First-principles data

compound  space group  theory  result
magnesium zinc selenide (Mg₂Zn₃Se₅)  R3m  PBE, with polar phonons by Feynman's polaron  mp* (large electron polaron) 0.135 m₀; phonon-renormalized hole mass (Fröhlich polaron) 1.979 m₀
sodium barium phosphide (NaBaP)  P-62m  r2SCAN+rVV10  mp* (large electron polaron) 0.473 m₀; Fröhlich electron–LO-phonon coupling constant α for the conduction band 1.09; Eb of the large electron polaron 34.1 meV; Fröhlich hole–LO-phonon coupling constant α 1.14; Fröhlich polaron binding energy for holes 35.7 meV; average LO phonon energy 31 meV
pyrite-type MgSe2  Pa-3  r2SCAN+rVV10  mp* (large electron polaron) 0.790 m₀; Fröhlich electron–LO-phonon coupling constant α for the conduction band 0.86; Eb of the large electron polaron 32.1 meV; Fröhlich hole–LO-phonon coupling constant α 1.07; Fröhlich polaron binding energy for holes 39.8 meV; average LO phonon energy 37 meV
defect chalcopyrite Al₂HgSe₄  -  r2SCAN, with polar phonons by Feynman's polaron  mp* (large electron polaron) 0.226 m₀
TlAg2AlSe4  I-4  r2SCAN+rVV10  mp* (large electron polaron) 0.081 m₀; Fröhlich electron–LO-phonon coupling constant α for the conduction band 0.24; Eb of the large electron polaron 4.7 meV; average LO phonon energy 20 meV; ε_static (polaron model input) 13.6
sodium calcium phosphide (NaCaP)  P4/nmm  PBEsol, with polar phonons by Feynman's polaron  mp* (large electron polaron) 0.370 m₀